Calculated properties

According to PET-OMat-S+D3(BJ) (machine-learned potential), Hg₃SeTe₂ in I4̄m2 has a volume of the unit cell of 399.1 Å³ and a number of atoms in the cell of 12.
According to r²SCAN, CsRbPuO₃ in C2/c has a unit cell volume (24 atoms) of 581.8 Å³ and a volume per atom of 24.24 Å³.
According to Buckingham (force field), anatase (TiO₂) has a volume of the conventional unit cell of 136.0 Å³, a number of atoms in the cell of 12 and a volume per atom of 11.34 Å³.
At the GAM level, Zr₅Ni₂Au in P4̄m2 shows a unit cell volume of 154.3 Å³, a number of atoms in the cell of 8 and a volume per atom of 19.28 Å³.
At the GGA-PBE level, ZnCuRh₄O₈ in F4̄3m shows a unit cell volume (Z = 4) of 639.9 Å³.
At the r²SCAN level, half-Heusler TaCoSn shows a unit cell volume of 207.4 Å³ and a number of atoms in the cell of 12.
According to r²SCAN, CaMg₂BN₃ in I4/mmm has a volume of the unit cell (Z = 4) of 340.3 Å³.
According to optB86b-vdW, CdBe₅S₅Se in P3m1 has a volume of the unit cell (Z = 1) of 197.5 Å³ and a volume per atom of 16.46 Å³.
According to r²SCAN, M'-YTaO₄ has a volume of the conventional unit cell (12 atoms) of 147.2 Å³ and a volume per atom of 12.27 Å³.
According to r²SCAN, WFeP₂ in P6₃/mmc has a volume of the conventional unit cell of 107.4 Å³, a number of formula units Z of 2 and a volume per atom of 13.43 Å³.
At the PET-OMAD-S (machine-learned potential) level, La₂VAsO₈ in I4̄m2 shows a volume of the conventional unit cell (Z = 2) of 369.8 Å³ and a volume per atom of 15.41 Å³.
At the PBE0 level, Rb₂Po₂O₅ in Pba2 shows a unit cell volume of 353.7 Å³ and a number of formula units Z of 2.
At the PET-OMat-S (machine-learned potential) level, Co₂AgAl₃ in P4/mmm shows a volume of the unit cell (6 atoms) of 79.60 Å³.
At the PET-MAD-S 1.6 (machine-learned potential) level, BaMgCu₂ in P6₃/mmc shows a cell volume (Z = 2) of 200.3 Å³ and a volume per atom of 25.04 Å³.
At the r²SCAN level, VCo2Cu in Fm-3m shows a conventional cell volume (16 atoms) of 182.4 Å³.
According to r²SCAN, Ba(N3)Cl in P21/m has a unit cell volume of 194.4 Å³ and a number of atoms in the cell of 10.
According to r²SCAN, 15R-SiC has a unit cell volume (hexagonal axes, 30 atoms) of 310.0 Å³.
At the r²SCANh level, Ca₃SbBO₃ in P6₃/mmc shows a unit cell volume (16 atoms) of 290.4 Å³.
At the PET-OMat-S (machine-learned potential) level, Sr2CoAl in R3m shows a unit cell volume (hexagonal axes) of 382.8 Å³, a number of formula units Z of 3 and a volume per atom of 31.90 Å³.
At the GGA-PBEsol level, MnRuSi2 in P21 shows a unit cell volume (8 atoms) of 96.53 Å³.
At the r²SCAN+rVV10 level, Nb2PdSe6 in C2/m shows a unit cell volume of 399.8 Å³ and a number of atoms in the cell of 18.
At the Tersoff (force field) level, α-quartz SiO₂ in P3₁21 shows a conventional cell volume of 123.6 Å³ and a number of atoms in the cell of 9.
According to r²SCAN, CeMg₂Ni₉ in R3̄m has a unit cell volume (hexagonal axes) of 471.2 Å³ and a number of atoms in the cell of 36.
At the GGA-PBEsol level, BaSbO₃ in C2/m shows a cell volume (Z = 4) of 301.2 Å³ and a volume per atom of 15.06 Å³.
At the r²SCAN level, LaIrZn in Pnma shows a cell volume V of 248.4 Å³ and a number of atoms in the cell of 12.
At the r²SCAN level, ordered chalcopyrite ZnSnP₂ shows a unit cell volume (16 atoms) of 361.6 Å³ and a volume per atom of 22.60 Å³.
According to PET-OMat-S (machine-learned potential), LaNiAl in P6̄2m has a unit-cell volume (9 atoms) of 182.4 Å³.
According to r²SCAN+rVV10, GeSb₂SeTe₃ in Pm has a conventional cell volume (14 atoms) of 419.0 Å³ and a volume per atom of 29.93 Å³.
At the r²SCAN level, Ti₃Si₂ in P4/mbm shows a volume of the conventional unit cell (10 atoms) of 151.4 Å³.
According to rVV10, YCl in P-3m1 has a unit cell volume (4 atoms) of 111.1 Å³ and a volume per atom of 27.78 Å³.
According to PET-OMat-S (machine-learned potential), AuZn2 in Immm (remark: doubtful) has a unit cell volume of 95.41 Å³ and a number of formula units Z of 2.
At the r²SCAN+U level, InPuSn₂Cl₈ in P1̄ shows a cell volume of 386.3 Å³, a number of atoms in the cell of 12 and a volume per atom of 32.19 Å³.